Q: What does HISS give for O8 Pt1 S1 Se1 [Cm, no. 8] (+0.8% (010) biaxial strain)?
A: The calculated smallest direct gap is 4.642 eV.

Q: What does r2SCAN meta-GGA give for Li3PaGe2Se6 [C2/m]?
A: The formation energy is -1.06 eV per atom.